First-principles data

| formula | symmetry | case | theory | mean width of the phonons, as a share of their frequency, at 300 K by the Boltzmann equation in r2SCAN+U, with one element's mass changed [%] | share of the lattice thermal conductivity that is tunnelling between modes at 300 K by the Boltzmann equation in r2SCAN+U, with one element's mass changed [%] | share of the heat-carrying phonons' scattering that is by four-phonon collisions at 300 K by the Boltzmann equation in r2SCAN+U, with one element's mass changed [%] | free path beyond which half of the heat is carried at 300 K by the Boltzmann equation in r2SCAN+U, with one element's mass changed [nm] |
|---|---|---|---|---|---|---|---|
| MgMo₂O₄ | Fd-3m | temperature: 300, grain: 50, mass of: Mg, mass: 300.0 | Boltzmann equation in r²SCAN+U, with Mg's mass set to 300 | 0.74 | 2.12 | 13.1 | 129.9 |
| vanadium monoxide (VO) | Pmmn | temperature: 300, mass of: O, mass: 162.0 | Boltzmann equation in r²SCAN+U, with O's mass set to 162 | 0.99 | 0.36 | 6.5 | 69.6 |